{"compound": "rhombohedral Ni3InSnSe2", "space_group": "R-3m", "system": "Te substitutional on Se, 1 in 8", "method": "LAK", "remark": "doubtful: it includes the strain energy of another functional's geometry", "substitutional energy [eV]": 0.87}
{"compound": "trigonal Hf2Zr2NbS10", "space_group": "P3m1", "system": "Se substitutional on S (site 4 of 10), 1 in 30", "method": "r2SCAN+D3(BJ)", "substitutional energy [eV]": 0.52}
{"compound": "Sr3TaAl2O9", "space_group": "P-3m1", "system": "Si substituting for Al, 1 in 6", "method": "GGA-PBEsol", "substitutional energy [eV]": -1.24}